| Compound | Space group | Method | Remark | Result |
|---|---|---|---|---|
| D0a MoNi3 | - | MACE-MPA-0 (machine-learned potential) | - | volume of the conventional unit cell (Z = 2) 95.82 Å³; volume per atom 11.98 Å³ |
| Sn2WMoS8 | Pmm2 | PBE+D3(BJ) | - | volume of the conventional unit cell (12 atoms) 234.5 Å³ |
| RuTeS | P2_1 | r²SCAN+rVV10 | - | volume of the conventional unit cell (18 atoms) 334.3 Å³; volume per atom 18.57 Å³ |
| Mg5MnPt6 | Immm | HSE06 | not the ground state | volume of the conventional unit cell 370.7 Å³; number of atoms in the cell 24 |
| In3GaAs3Bi | P4/mmm | PET-OMAD-S (machine-learned potential) | - | volume of the conventional unit cell (8 atoms) 190.6 Å³; volume per atom 23.83 Å³ |
| TiIn | P4/mmm | r²SCAN | - | volume of the conventional unit cell (Z = 1) 38.32 Å³; volume per atom 19.16 Å³ |
| TiMoCN | R3m | LDA | - | volume of the conventional unit cell (hexagonal axes, Z = 3) 116.1 Å³; volume per atom 9.677 Å³ |
| Cd2SeTe | R3m | PBEsol | - | volume of the conventional unit cell (hexagonal axes) 373.9 Å³; number of atoms in the cell 12 |
| Cd4ZnSe2Te3 | Imm2 | HSE06 | - | volume of the conventional unit cell 628.6 Å³; number of formula units Z 2 |
| ScClI2 | C2/m | rev-vdW-DF2 | - | volume of the conventional unit cell 569.5 Å³; number of formula units Z 4 |
| Co2NiGe2 | R3m | PBEsol | - | volume of the conventional unit cell (hexagonal axes, 15 atoms) 174.9 Å³ |
| Cs2UF8 | Imm2 | r²SCAN | - | volume of the conventional unit cell 439.8 Å³; number of formula units Z 2 |
| FrCs2TaO4 | I-42m | MS1 | - | volume of the conventional unit cell (Z = 2) 433.4 Å³ |
| Au5Zn4In | P4/mmm | r²SCAN | - | volume of the conventional unit cell 165.3 Å³; number of formula units Z 1 |
| SiTe2 | I-42d | PET-MAD-S 1.6 (machine-learned potential) | - | volume of the conventional unit cell (Z = 4) 407.7 Å³ |
| Sn2GeSi | Cm | mBEEF | - | volume of the conventional unit cell 175.2 Å³; number of atoms in the cell 8 |